DFT results

We ran r2SCAN on CuSiO3·H2O (space group R-3) and found that its C15 is 5.6 GPa.
We ran r2SCAN on SrLaGaO4 (strontium lanthanum gallate) (space group I4mm) (remark: signs depend on the cell's orientation) and found that its d31 coefficient for second-harmonic generation is -1.89 pm/V and its d33 coefficient for second-harmonic generation is 1.86 pm/V.
When Co1 Mg1 Ru1 Sn1 (space group F-43m) is calculated with r2SCAN, the magnitude of the Co spin magnetic moment with spin-orbit coupling is 1.25 μB.
We ran r2SCAN on CuTiF6 (copper(II) hexafluorotitanate) (space group P-31c) and found that its magnetic moment is 0.12 Bohr magnetons per atom.
We ran r²SCAN+rVV10 on Ce3 Hf1 Li3 Se8 (space group R-3m) and found that its magnetic moment at the Ce site is 1.01 μB.
When Fe9 W2 Zr1 (space group R-3m) is calculated with r2SCAN, the magnitude of the Zr spin magnetic moment with spin-orbit coupling is 0.45 μB and the net spin magnetic moment including spin–orbit interaction is 20.61 μB per formula unit.
We ran r²SCAN+rVV10 on Bi2 Te8 Y9 (space group R-3m) and found that its density is 6.34 g/cm3, its formation energy ΔE_cp relative to the most competing phases is 58 meV per atom, its cohesive energy is 4.86 eV per atom and its electronic DOS g(E_F) is 0.38 per eV per atom.
We ran r²SCAN+D4 on As2 Se1 Te2 (space group P21/c) and found that its density is 5.45 g/cm3 and its formation energy ΔE_cp relative to the most competing phases is 27 meV per atom.
When Cr4 Ta5 W1 (space group P4/mmm) (3 GPa) is calculated with optPBE-vdW, the computed bandgap is 0.00 eV.
When Ba vacancy (V(Ba)) diffusion in benitoite-type BaSi4O9 (ion charge: 2, path: the easiest that leads in all three directions) is calculated with r²SCAN on a learned potential's paths, the migration barrier E_m for 3D percolation is 4.17 eV.
We ran the study of a defect (r²SCAN, along one configuration coordinate) on a Pd-on-Ga substitution (PdGa) in beta-gallium(III) selenide and found that its FWHM of the defect emission band at room temperature is 0.26 eV and its total Huang-Rhys (HR) factor of the defect centre is 11.6.
We ran r²SCAN+rVV10 on Cu2 K2 Se4 U1 (space group C2/m) and found that its magnitude of the U spin magnetic moment with spin-orbit coupling is 1.89 μB.
We ran r²SCAN+U on Ca1 Mn1 O8 Se2 (space group R-3) and found that its magnetic moment at the Mn site is 4.31 μB.
When the O self-interstitial (O(i)) in Hf1 O8 Zr3 (space group P1) is calculated with r²SCAN with HSE06 band edges, the number of unpaired spins in charge state +2 is 0.00, the number of unpaired spins in charge state +1 is 1, the number of unpaired spins in charge state 0 is 0.00 and the number of unpaired spins in charge state -2 is 0.00.
When BaCuCmO2(BO3) (space group P4bm) is calculated with r²SCAN+U, the magnitude of the Cu spin magnetic moment with spin-orbit coupling is 0.59 μB and the Cm spin moment magnitude (with SOC) is 6.34 μB.
When NiTi2O5 (space group Cmcm) is calculated with r2SCAN, the largest atomic magnetic moment is 1.61 μB, the volume magnetization μ_0M is 0.00 T and the FM stabilisation energy against the most favourable competing order is -4 meV per magnetic atom.
We ran r2SCAN on Bi1 Lu1 O2 (space group R-3m) and found that its heat of formation is -2.57 eV per atom.
We ran r2SCAN on Co4 Rh1 Ta3 (space group Cmmm) and found that its mean atomic volume is 13.3 Å3/atom.
We ran r²SCAN+U on Ni1 O24 P6 Ti3 V2 (space group R3) and found that its bulk modulus B_0 is 138 GPa.
When Al1 C3 Ta4 (space group P63/mmc) (600 K) is calculated with r2SCAN, the median mean free path (MFP) of heat-conducting phonons is 40 nm, the median v_g (heat carriers) is 2.0 km/s and the median heat-carrier lifetime is 20 ps.
We ran PET-OMat-S (machine-learned potential) on Co5 Rh1 (space group P-62m) and found that its bulk modulus B_0 is 147 GPa.
We ran r²SCAN+rVV10 on a ZrSeS/WS2 van der Waals heterostructure and found that its interlayer binding energy is 15.65 meV Å⁻², its interlayer spacing is 3.355 angstrom and its interfacial dipole shift is 0.069 eV.
When Cl4 In1 Li1 Mn1 (space group P21/m) is calculated with r²SCAN+U+rVV10, the principal EFG component V_zz at the Li site is -0.068 ×10²¹ V/m², the EFG asymmetry parameter η at the Li site is 0.30, the magnitude of the Li quadrupole coupling constant is 0.065 MHz, the Li NQR frequency ν_NQR (highest line) is 0.033 MHz, the principal EFG component V_zz at the Mn site is -2.92 ×10²¹ V/m² and the EFG asymmetry parameter η at the Mn site is 0.91.
We ran HSE06 on K2 O8 W1 (space group R-3c) and found that its computed bandgap is 4.29 eV.